K2MnCl5Br in I4mm, #107 / optB88-vdW / largest spin moment on one atom 2.861 μB
Au8Ga3 in Cmmm, #65 / r2SCAN / absorption of a small sphere in water (400 to 700 nm) 21 μm²/μm³ / absorption of a small sphere in water (700 to 1350 nm) 1.7 μm²/μm³
Mg3FeSi2O8 in P21/c / r²SCAN+U / elastic constant (C11) 319 GPa / elastic constant (C12) 77.2 GPa / elastic constant (C13) 79.0 GPa / elastic constant (C22) 201 GPa / elastic constant (C23) 78.7 GPa / elastic constant (C33) 232 GPa
Cu2MgO4 in Pbcm, #57 / r2SCAN / field gradient Vzz (Cu) -13.0 ×10²¹ V/m² / field gradient's asymmetry (Cu) 0.09 / quadrupole coupling size (Cu) 69.0 MHz / highest NQR line (Cu) 34.5 MHz / field gradient Vzz (Mg) 1.28 ×10²¹ V/m² / field gradient's asymmetry (Mg) 0.93